Computed values

r2SCAN gives Na3TbHo2S6 [C2/m] an electron effective mass of 0.54 electron masses.
HSE06 + spin-orbit coupling gives CB electrons in BiGaSe3 [Ama2] a Seebeck coefficient at 300 K (doping 1e+18 per cm³) of -377 μV/K, a Seebeck coefficient at 300 K (doping 1e+19 per cm³) of -193 μV/K, a Seebeck coefficient at 300 K (doping 1e+20 per cm³) of -87 μV/K and a Seebeck coefficient at 300 K (doping 1e+21 per cm³) of -34 μV/K.
r2SCAN predicts that CaF2 [Pnma] has a formation energy of -4.2 eV per atom. Experimentally, CaF2 (fluorite, Fm-3m) has a formation enthalpy of -1228 kJ/mol (298.15 K).
r2SCAN gives La4IrSn [C2/c] a resistivity times mean free path along worst axis of 59.9 ×10⁻¹⁶ Ω m².
r2SCAN+rVV10 gives chalcopyrite CuAlTe2 (temperature: 300) a lattice thermal conductivity in its best direction at 300 K by the Boltzmann equation in r2SCAN of 11.17 W/(m K), a mean lattice thermal conductivity with one isotope of each element at 300 K by the Boltzmann equation in r2SCAN of 11.30 W/(m K), a share of the heat-carrying phonons' scattering that is by four-phonon collisions at 300 K by the Boltzmann equation in r2SCAN of 16.5 %, a free path beyond which half of the heat is carried at 300 K by the Boltzmann equation in r2SCAN of 202.2 nm, a lattice thermal conductivity along a at 300 K by the Boltzmann equation in r2SCAN of 11.17 W/(m K) and a lattice thermal conductivity along b at 300 K by the Boltzmann equation in r2SCAN of 11.17 W/(m K). Experiment gives CuAlTe2 (I-42d) a thermal conductivity of 0.032 W/(cm K) (chalcopyrite).
r2SCAN+rVV10 gives RbLiZrTe3 [P21/m] an energy above hull of 0.0 meV/atom, a cohesive energy of 3.84 eV/atom, a density of 4.78 g/cm³ and a formation energy with spin-orbit coupling of -1.174 eV/atom.
r2SCAN predicts that sulfur on the nitrogen site (S_{N}) in a-Si40N40O20 (at.%) (average over sites) (remark: the same calculation in HSE06 failed its lab check in oxides; a learned potential made the glass) has a transition level above valence band (+2/+1) of -0.58 eV, a transition level above valence band (+1/0) of 2.33 eV, a transition level above valence band (0/-1) of 1.78 eV and a transition level above valence band (+1/-1) of 2.05 eV.
r2SCAN gives Ba2PtIn7 [P-4m2] a volume of 29 Å³ per atom.
HSE06 gives Sn2Ge2STe3 [Pm] a calculated widest gap near the Fermi level of 0.851 eV and a calculated gap between filled and empty levels of 0.851 eV.
PBEsol predicts that BaAu2HfSe3S [P1] has a lowest optical phonon at the zone centre (negative if imaginary) of 28.26 cm⁻¹, a mean electronic relative permittivity of 8.346 and a long-wavelength refractive index (mean over directions) of 2.889.
r2SCAN predicts that Y2AlTe [R-3m] has a magnetic moment of 0.0 μB per atom.
r2SCAN gives AgSb3S5 [C2/m] an electrons per atom (filled shells, Ag 4d) of 9.8, a band centre from the valence band top (filled shells, Ag 4d) of -3.59 eV, an electrons per atom (filled shells, Sb 5s) of 1.9, a band centre from the valence band top (filled shells, Sb 5s) of -8.65 eV, an electrons per atom (filled shells, Sb 5p) of 2.3 and an electrons per atom (filled shells, S 3p) of 4.6.